DFT results

Ba10Bi4O3 in I4/mmm / r²SCAN+rVV10, quasi-harmonic to first order, at constant pressure, with the electrons' part, if any / heat capacity at constant pressure at 300 K by r2SCAN 428 J/(mol K)
MgNiP in P4/nmm / PET-OMAD-S (machine-learned potential) / lowest optical phonon at the zone centre (negative if imaginary) 128.4 cm⁻¹ / mean linear thermal expansion coefficient at 300 K 15.84 10⁻⁶/K / thermal expansion coefficient across the c axis at 300 K 13.66 10⁻⁶/K / thermal expansion coefficient along the c axis at 300 K 20.19 10⁻⁶/K / mean Grüneisen parameter at 300 K 1.856 / heat capacity at constant pressure at 300 K 69.48 J/(mol K)
Hf12.2Ta10.2Al8.3Zr2.3O67 glass / r²SCAN+rVV10 (remark: a learned potential made the glass) / vibrational entropy at 300 K 2.27 k_B per atom / zero-point energy 73.9 meV/atom
monoclinic gadolinium oxyorthosilicate (Gd2SiO5) / r²SCAN / vibrational entropy (50 K) 12.8 J/(mol K) / vibrational entropy (100 K) 44.0 J/(mol K) / vibrational entropy (200 K) 108.0 J/(mol K) / vibrational entropy (298 K) 160.8 J/(mol K) / vibrational entropy (600 K) 276.8 J/(mol K) / vibrational entropy (1000 K) 372.0 J/(mol K)
CaAg2HfO4 in Pbcn / PET-MAD, harmonic, at constant volume, on a structure that the potential relaxed and DFT didn't / harmonic heat capacity at 298 K by a learned potential 163.2 J/(mol K)
WAl4 in Cm / r²SCAN / energy above hull 34 meV/atom / cohesive energy 4.62 eV/atom / states at Fermi level 0.33 per eV per atom / unenhanced Sommerfeld coefficient 3.90 mJ/(mol K²) / density 6.12 g/cm³ / formation energy with spin-orbit coupling -0.143 eV/atom [measured: density 6.04 g/cm³ (X-ray)]
NbRhSb in F-43m / PBEsol+DMFT / electronic heat capacity coefficient γ 16.296 mJ/(mol K²)
Si21.4Mg12.2Al4.6O61.8 glass / r²SCAN+rVV10 (remark: a learned potential made the glass) / vibrational entropy at 300 K 1.76 k_B per atom / zero-point energy 94.9 meV/atom
Ti8CuC4 in C2/m / r²SCAN / energy above hull 84 meV/atom / cohesive energy 6.16 eV/atom / states at Fermi level 0.58 per eV per atom / unenhanced Sommerfeld coefficient 17.8 mJ/(mol K²) / density 4.80 g/cm³
Ca2Pd2Au15 in R-3m / r²SCAN / energy above hull 41 meV/atom / cohesive energy 3.63 eV/atom / states at Fermi level 0.29 per eV per atom / unenhanced Sommerfeld coefficient 13.1 mJ/(mol K²) / density 14.74 g/cm³ / formation energy with spin-orbit coupling -0.290 eV/atom
CuNb2CS2 in P3m1 / r²SCAN / energy above hull 36 meV/atom / cohesive energy 5.90 eV/atom / states at Fermi level 0.25 per eV per atom / unenhanced Sommerfeld coefficient 3.54 mJ/(mol K²) / density 6.13 g/cm³
Cu3Au2Zn8 in Cmmm / r²SCAN / energy above hull 80 meV/atom / cohesive energy 2.41 eV/atom / states at Fermi level 0.29 per eV per atom / unenhanced Sommerfeld coefficient 8.8 mJ/(mol K²) / density 9.09 g/cm³ / formation energy with spin-orbit coupling -0.084 eV/atom
Sc2AuAl in Amm2 / r²SCAN / energy above hull 41 meV/atom / cohesive energy 4.42 eV/atom / states at Fermi level 0.60 per eV per atom / unenhanced Sommerfeld coefficient 5.68 mJ/(mol K²) / density 6.47 g/cm³ / formation energy with spin-orbit coupling -0.680 eV/atom
Pd7Pb in Fm-3m, under 8 GPa / PBEsol+DMFT / electronic heat capacity coefficient γ 17.400 mJ/(mol K²)
LaNiAs in I41md / PBEsol+DMFT / electronic heat capacity coefficient γ 5.058 mJ/(mol K²)
SrGa7 in C2/m / r²SCAN / energy above hull 135 meV/atom / cohesive energy 2.87 eV/atom / states at Fermi level 0.22 per eV per atom / unenhanced Sommerfeld coefficient 4.16 mJ/(mol K²) / density 5.66 g/cm³